DFT results

formula	symmetry	functional	result
Hf2NbN3	Immm, no. 71	r²SCAN	cell volume V (Z = 2) 136.1 Å³
ordered Sr0.75Ca1.25As	C2, no. 5	HSE06	unit-cell volume (24 atoms) 719.9 Å³
Sr5PdAg2	Pbam, no. 55	r²SCAN	unit cell volume 565.8 Å³; number of atoms in the cell 16; volume per atom 35.36 Å³
ZrPt2S2Se4	P3m1, no. 156	rVV10	unit cell volume (Z = 1) 202.4 Å³
Mg3P2	Pn-3m, no. 224	PBEsol	unit cell volume (10 atoms) 214.1 Å³
NaGeTaO5	C2/c, no. 15	r²SCAN	unit cell volume 411.2 Å³; number of atoms in the cell 32
Rb2PbSb2	Ibam	LDA	cell volume (20 atoms) 827.2 Å³
HfSi3C4	P-4m2, no. 115	GFN1-xTB (tight binding)	cell volume V (Z = 1) 99.97 Å³